Computed values

DFT-PBE gives F2 Fe1 (Pbcn, no. 60) a unit cell volume of 144.4 Å³, a number of atoms in the cell of 12 and a volume per atom of 12.03 Å³.
DFT-PBEsol gives Co1 Cu2 Ni1 (R-3m, no. 166) a unit cell volume (hexagonal axes, 12 atoms) of 129.9 Å³.
DFT-r2SCAN gives scheelite-type BaMoO4 a unit cell volume (24 atoms) of 402.3 Å³.
DFT-r2SCAN gives Ru4 Ti3 Zn1 (P4/mmm, no. 123) a unit cell volume of 113.1 Å³, a number of formula units Z of 1 and a volume per atom of 14.14 Å³.
DFT-PBEsol gives Co1 Mg1 Pd5 V1 (P4/mmm, no. 123) a unit cell volume (8 atoms) of 111.5 Å³.
DFT-r2SCAN gives LaSiGe (P6/mmm) a unit cell volume (Z = 2) of 138.1 Å³.
DFT-PBEsol predicts that Cd3 Se1 Te2 (C2/c, no. 15) has a unit cell volume (24 atoms) of 613.0 Å³.
MACE-MPA-0 (machine-learned potential) gives Lu1 O3 Sb1 (R-3, no. 148) a unit cell volume (hexagonal axes) of 490.6 Å³ and a number of formula units Z of 6.
MACE-MPA-0+D3(BJ) (machine-learned potential) predicts that Hf2 O6 Sn1 (C222, no. 21) has a unit cell volume (18 atoms) of 439.2 Å³.
DFT-PBEsol gives Cu1 Ta2 W2 (I4/mmm, no. 139) a unit cell volume (10 atoms) of 156.7 Å³.
PET-OMAD-S (machine-learned potential) predicts that Cd4 Te5 Zn1 (Imm2, no. 44) has a unit cell volume of 658.1 Å³ and a number of atoms in the cell of 20.
GFN1-xTB (tight binding) gives Al3 In4 N2 P5 (R3m, no. 160) a unit cell volume (hexagonal axes, Z = 3) of 908.4 Å³ and a volume per atom of 21.63 Å³.